Calculated properties

compound	space group	system	theory	remark	result
tetragonal ordered CaTe$_{0.2}$Se$_{0.8}$	I4/m	300 K	r²SCAN+rVV10	-	cubic force at classical thermal amplitudes (% of harmonic) 18; percentage of the inverse lifetime of heat-carrying phonons due to four-phonon collisions 9; coherence contribution to lattice thermal conductivity in percent 3
a-TaHfO$_{x}$ (Ta:Hf = 95:5)	-	-	r²SCAN+rVV10	a learned potential made the glass	specific mass 7.66 g/cc
rhombohedral CrAlIn$_{2}$O$_{6}$	R3	-	r²SCAN+U shifted to the HSE06 gap	-	zero-frequency electronic refractive index 2.01; electronic dielectric constant 4.03; refractive index at a wavelength of 589 nm 2.05; birefringence in the long-wavelength limit 0.053; birefringence Δn at 589 nm 0.057; V$_{d}$ 34
hexagonal Al$_{3}$Ir	P6$_{3}$/mmc	neutral Al vacancy, 4f (1/3, 2/3, z) with z = 0.58, Al-rich chemical potentials	r2SCAN	-	defect formation energy without geometry optimisation 0.96 eV; total moment difference (final − initial) 0.0 μ_B
tetragonal Zn$_{2}$Cu$_{2}$Y	I4/mmm	-	r2SCAN	-	width of the hyperbolic frequency range 0.00 eV; average interband ε₂ between 800 and 2500 nm 34
SrYPd2Bi3	Cmcm	-	r2SCAN	-	magnetization M 0.0 μB per atom
hexagonal CoTiC	P-62m	-	r2SCAN	-	unsigned quadrupole coupling constant (QCC) of Co 5.66 MHz; highest Co NQR frequency 1.16 MHz
ZrSnF6	Fm-3m	holes	r²SCAN+SOC	-	Seebeck coefficient S at T = 900 K and doping concentration 1e+18 cm⁻³ 729 uV/K; Seebeck coefficient S at T = 900 K and doping concentration 1e+19 cm⁻³ 531 uV/K; Seebeck coefficient S at T = 900 K and doping concentration 1e+20 cm⁻³ 334 uV/K; Seebeck coefficient S at T = 900 K and doping concentration 1e+21 cm⁻³ 149 uV/K